Simulation summary

Ni5Si2Zr (space group #71) by DFT-r2SCAN => nearest neighbours (Ni–Si) 2.21 Å, nearest neighbours (Zr–Si) 2.80 Å